Calculated properties

HfZrRh₂As₂ (space group #115) / PET-OMat-S (machine-learned potential) / conventional cell volume 113.0 Å³ / number of formula units Z 1
SbTe (space group #225) / PBEsol / cell volume V (Z = 4) 242.6 Å³
Sc₄CSb₂ (space group #139) / LDA / unit cell volume (Z = 2) 274.9 Å³
Mg₂SOCl₂ (space group #5) / r2SCAN+D3(BJ) / unit cell volume (12 atoms) 221.4 Å³
rock-salt PbTe (space group #225) / SevenNet-l3i5 (machine-learned potential) / unit cell volume (8 atoms) 283.3 Å³ / volume per atom 35.41 Å³
ReNiSn (space group F-43m) / r2SCAN / volume of the conventional unit cell 205.8 Å³ / number of formula units Z 4
La₄InGaN₂ (space group #187) / LDA / volume of the conventional unit cell (8 atoms) 185.2 Å³
Mg15H22F8 (space group C2/m) / HSE06 / unit cell volume 1426 Å³ / number of atoms in the cell 90
CuInSe₂ (space group #5) / PET-MAD-S 1.6+D3(BJ) (machine-learned potential) / cell volume 183.8 Å³ / number of formula units Z 2
KAuF₄ (space group #140) / r2SCAN / unit-cell volume 409.0 Å³ / number of formula units Z 4 / volume per atom 17.04 Å³
InAl3B2N6 (space group P3m1) / PBE / conventional cell volume 119.3 Å³ / number of formula units Z 1 / volume per atom 9.944 Å³
HgZnS₂ (space group #156) / PBEsol / unit cell volume 88.79 Å³ / number of formula units Z 1